Computed values

1. MgHgS2 (P3m1), Hg on S's site, site 1a at 0 0 0.63, in the growth that favours it most: r2SCAN with HSE06 band edges formation energy with Fermi level at valence band top (charge +2) -1.07 eV, formation energy with Fermi level at valence band top (charge +1) 0.51 eV, formation energy with Fermi level at valence band top (charge 0) 1.63 eV, formation energy with Fermi level at valence band top (charge -1) 3.81 eV, formation energy with Fermi level at valence band top (charge -2) 6.06 eV
2. Li5La5Si4N12 (P-4b2), interstitial hydrogen atom, growth conditions giving the lowest defect formation energy: r2SCAN with HSE06 band edges (remark: further charges may be stable) formation energy with Fermi level at valence band top (charge +1) -1.18 eV, formation energy with Fermi level at valence band top (charge -1) 3.60 eV
3. TiSn9O20 (C2/m), nitrogen-on-oxygen substitution, 4i site at (0.06, 0, 0.25), under the growth conditions most favorable for the defect: r2SCAN with HSE06 band edges (remark: further charges may be stable) formation energy with Fermi level at valence band top (charge 0) 2.83 eV, formation energy with Fermi level at valence band top (charge -1) 4.99 eV
4. TlAgTe (Pnma), thallium-on-silver antisite, growth conditions giving the lowest defect formation energy: r2SCAN+rVV10 with HSE06 band edges (remark: further charges may be stable) formation energy with Fermi level at valence band top (charge 0) 0.66 eV
5. orthorhombic tin monoselenide (Pnma), arsenic-on-selenium substitution, growth conditions giving the lowest defect formation energy: r2SCAN+rVV10 with HSE06 band edges formation energy with Fermi level at valence band top (charge +1) 1.01 eV, formation energy with Fermi level at valence band top (charge 0) 0.76 eV, formation energy with Fermi level at valence band top (charge -1) 0.90 eV
6. lithium hydride (LiH) (Fm-3m), calcium-on-lithium substitution, growth conditions giving the lowest defect formation energy: r2SCAN with HSE06 band edges (remark: further charges may be stable) formation energy with Fermi level at valence band top (charge +1) -1.56 eV, formation energy with Fermi level at valence band top (charge 0) 2.32 eV
7. La2O2(SO4) (C2/c), N on O's site, site 8f at 0.09 0.37 0.79, in the growth that favours it most: r2SCAN with HSE06 band edges formation energy with Fermi level at valence band top (charge +3) -0.18 eV, formation energy with Fermi level at valence band top (charge +2) 0.93 eV, formation energy with Fermi level at valence band top (charge 0) 3.45 eV, formation energy with Fermi level at valence band top (charge -1) 5.33 eV
8. Nb3Sb2Te5 (I-43m), N on Te's site, site 12d at 0.25 0.5 0, in the growth that favours it most: r2SCAN with HSE06 band edges (remark: further charges may be stable) formation energy with Fermi level at valence band top (charge +2) 5.08 eV, formation energy with Fermi level at valence band top (charge 0) 4.44 eV, formation energy with Fermi level at valence band top (charge -1) 5.24 eV
9. Mg2GaSbN4 (Pmn21), Fe on Mg's site, in equilibrium with the phases into which the crystal would decompose: r2SCAN with HSE06 band edges formation energy with Fermi level at valence band top (charge 0) 1.45 eV
10. CuAlGeS4 (I-4), Al on Cu's site, in the growth that favours it most: r2SCAN with HSE06 band edges formation energy with Fermi level at valence band top (charge +2) -1.16 eV, formation energy with Fermi level at valence band top (charge 0) 2.55 eV, formation energy with Fermi level at valence band top (charge -1) 4.88 eV, formation energy with Fermi level at valence band top (charge -2) 7.60 eV, formation energy with Fermi level at valence band top (charge -3) 10.60 eV, formation energy with Fermi level at valence band top (charge -4) 13.62 eV
11. Li2Pt(IO3)6 (P3), lithium-on-platinum antisite, chemical potentials set by the host's decomposition products: r2SCAN with HSE06 band edges (remark: further charges may be stable) formation energy with Fermi level at valence band top (charge -1) 4.04 eV, formation energy with Fermi level at valence band top (charge -2) 5.18 eV, formation energy with Fermi level at valence band top (charge -3) 6.68 eV
12. Zn4BeS5 (I-4m2), vacancy on the sulfur sublattice, Wyckoff position 2c at (0, 0.5, 0.25), growth conditions giving the defect its lowest formation energy: r2SCAN with HSE06 band edges formation energy with Fermi level at valence band top (charge +2) -1.04 eV, formation energy with Fermi level at valence band top (charge +1) 0.82 eV, formation energy with Fermi level at valence band top (charge 0) 1.93 eV, formation energy with Fermi level at valence band top (charge -1) 4.79 eV, formation energy with Fermi level at valence band top (charge -2) 7.86 eV, formation energy with Fermi level at valence band top (charge -3) 12.35 eV
13. NaW2O5(AsO4) (P2_12_12_1), molybdenum-on-arsenic substitution, growth conditions giving the lowest defect formation energy: r2SCAN with HSE06 band edges (remark: further charges may be stable) formation energy with Fermi level at valence band top (charge +1) -2.13 eV, formation energy with Fermi level at valence band top (charge 0) 1.07 eV
14. ZnAs2O4 (P21/c), N on O's site, site 4e at 0.39 0.63 0.08, in the growth that favours it most: r2SCAN+rVV10 with HSE06 band edges formation energy with Fermi level at valence band top (charge +1) 2.87 eV, formation energy with Fermi level at valence band top (charge 0) 3.13 eV, formation energy with Fermi level at valence band top (charge -1) 4.84 eV
15. Cu2Al2SeS3 (C2), S vacancy, site 4c at 0.25 0.27 0.74, in the growth that favours it most: r2SCAN with HSE06 band edges (remark: further charges may be stable) formation energy with Fermi level at valence band top (charge +2) 1.15 eV, formation energy with Fermi level at valence band top (charge 0) 2.19 eV, formation energy with Fermi level at valence band top (charge -1) 4.27 eV, formation energy with Fermi level at valence band top (charge -2) 7.32 eV, formation energy with Fermi level at valence band top (charge -3) 10.95 eV
16. Ba2Mg3F10 (C2/m), vacancy on the barium sublattice, 4i site at (0.11, 0, 0.72), under the growth conditions most favorable for the defect: r2SCAN with HSE06 band edges (remark: further charges may be stable) formation energy with Fermi level at valence band top (charge -1) 4.23 eV, formation energy with Fermi level at valence band top (charge -2) 7.20 eV